Calculated properties

Compound  Symmetry  Method  Result
cubic xenon (Xe)  Fm-3m  HSE06+D3  conventional cell volume 287.6 Å³; number of atoms in the cell 4
orthorhombic bismuth zinc oxyborate (Bi2ZnB2O7)  Pba2  DFT-r2SCAN  cell volume 584.6 Å³; number of atoms in the cell 48
tetragonal ordered RhAs0.8P0.2  P4/mmm  r2SCAN+rVV10  cell volume V (10 atoms) 157.3 Å³; volume per atom 15.73 Å³
orthorhombic Mo7Tc2Pb  Cmcm  DFT-PBEsol  unit cell volume 654.0 Å³; number of formula units Z 4
monoclinic In3AsSe3  Cm  r2SCAN+rVV10  volume of the conventional unit cell 398.7 Å³; number of atoms in the cell 14
HfMnIrRh  F-43m  DFT-PBEsol  unit cell volume 244.8 Å³; number of formula units Z 4; volume per atom 15.30 Å³
OsFe3B4  Pm  DFT-PBE  unit-cell volume 68.76 Å³; number of atoms in the cell 8
CdSbO2F  P21/m  SevenNet-l3i5+D3(BJ) (machine-learned potential)  conventional cell volume (10 atoms) 156.1 Å³
orthorhombic Pb2MgSSe2  Immm  MACE-MPA-0 (machine-learned potential)  cell volume (Z = 2) 317.0 Å³
CuC2N2Te2  C2/m  PBE+D3(BJ)  unit cell volume (Z = 2) 281.4 Å³
tetragonal Sr2Au4ZnGa3  P-4m2  DFT-r2SCAN  unit cell volume 213.4 Å³; number of atoms in the cell 10
monoclinic LuYO2(O2)  Cm  DFT-r2SCAN  cell volume (12 atoms) 150.8 Å³; volume per atom 12.57 Å³
rhombohedral Ca2Hf2ON3  R-3m  DFT-r2SCAN  cell volume (hexagonal axes) 612.0 Å³; number of formula units Z 6
rhombohedral Ba2Au17  R-3m  DFT-r2SCAN  unit cell volume (hexagonal axes) 1163 Å³; number of formula units Z 3
orthorhombic CaLaAg4  Imm2  DFT-PBEsol  unit cell volume (Z = 2) 274.6 Å³; volume per atom 22.88 Å³
RuRh4Al5  P4/mmm  DFT-r2SCAN  cell volume V 132.0 Å³; number of formula units Z 1; volume per atom 13.20 Å³
monoclinic LiPSeS2  C2/m  DFT-r2SCAN  unit cell volume 439.6 Å³; number of formula units Z 4; volume per atom 21.98 Å³
monoclinic ScIBr  P21/m  vdW-DF-C09  volume of the conventional unit cell (6 atoms) 170.8 Å³
monoclinic SrAuTeO6  C2  DFT-r2SCAN  volume of the unit cell (Z = 2) 264.6 Å³; volume per atom 14.70 Å³
Sr2ScSbO6  R-3  DFT-r2SCAN  volume of the conventional unit cell (hexagonal axes, Z = 3) 391.2 Å³
cubic CoNi7  Fm-3m  DFT-PBEsol  cell volume (Z = 4) 332.0 Å³
Nb2Te5  P2/m  r2SCAN+rVV10  unit cell volume (56 atoms) 1592 Å³; volume per atom 28.43 Å³
monoclinic Th5SiSb3  Cm  r2SCAN+rVV10  unit cell volume (18 atoms) 589.1 Å³
hexagonal BiTi2O6  P-62m  r2SCAN+rVV10  volume of the unit cell (Z = 1) 110.8 Å³